First-principles data

C18H12N4 (No. 2) by PET-OMAD-S+D3(BJ) (machine-learned potential) → unit cell volume 346.9 Å³, number of atoms in the cell 34
AlPd3 (No. 194) by SevenNet-0 (machine-learned potential) → unit cell volume (Z = 2) 120.3 Å³
In2PTi6 (No. 189) by PET-OMat-S (machine-learned potential) → unit cell volume 160.3 Å³, number of atoms in the cell 9
Al7As6Sb (No. 160) by r2SCAN → unit cell volume (hexagonal axes, Z = 3) 998.2 Å³